Crystal, Symmetry, Method, Result
CrAl, P4/nmm, DFT-LDA, elastic constant C13 126.4 GPa; elastic constant C33 222.4 GPa; elastic constant C44 137.1 GPa; Poisson's ratio (Hill average) 0.245; longitudinal speed of sound in a polycrystal 7.791 km/s; transverse speed of sound in a polycrystal 4.529 km/s
Ti3Te4, R-3m, rVV10, elastic constant C13 25.13 GPa; elastic constant C33 56.90 GPa; elastic constant C44 6.81 GPa; largest spin moment on one atom 1.249 μB; Poisson's ratio (Hill average) 0.328